First-principles data

GaTlO₂ (space group Ima2, #46), carriers: electrons by DFT-HSE06 => least vertical distance from the electrons' band to the next, near its edge, in HSE06 1.35 eV, least vertical distance from the electrons' band to the next, near its edge, in HSE06, up to 5 eV 1.35 eV